cesium erbium chloride CsEr2Cl7 (space group C2) by vdW-DF3-opt2 → cell volume V 587.4 Å³, number of atoms in the cell 20
hafnium sulfide HfS2 (space group R-3m) by HSE06+D3 → cell volume V (hexagonal axes, 9 atoms) 208.7 Å³
hcp Er by optB88-vdW → cell volume V (2 atoms) 59.76 Å³
intermetallic Hf3Rh5 (space group Pbam) by BLYP → cell volume V 275.9 Å³, number of atoms in the cell 16
beryllium zinc selenide BeZnSe2 (space group P3m1) by DFT-PBE → cell volume V 81.77 Å³, number of atoms in the cell 4, volume per atom 20.44 Å³
beryllium mercury zinc selenide Be2HgZn2Se5 (space group R3m) by DFT-PBEsol → cell volume V (hexagonal axes, Z = 3) 640.8 Å³, volume per atom 21.36 Å³
cobalt nickel copper arsenide Co2NiCu3As3 (space group P21/m) by r²SCAN+rVV10 → cell volume V (Z = 4) 455.4 Å³
intermetallic VAuGa (space group P4/nmm) by DFT (r2SCAN) → cell volume V (6 atoms) 92.88 Å³
L12 InPt3 (space group Pm-3m) by DFT-PBE → cell volume V (4 atoms) 66.28 Å³, volume per atom 16.57 Å³
VRu (space group Cmmm) by SevenNet-l3i5 (machine-learned potential) (remark: doubtful) → cell volume V (Z = 4) 109.6 Å³
intermetallic Y2HfFe9 (space group R-3m) by DFT (r2SCAN) → cell volume V (hexagonal axes, Z = 3) 544.7 Å³
intermetallic CoAuBi3 (space group P21/m) by PET-OMat-S (machine-learned potential) → cell volume V (Z = 2) 253.8 Å³, volume per atom 25.38 Å³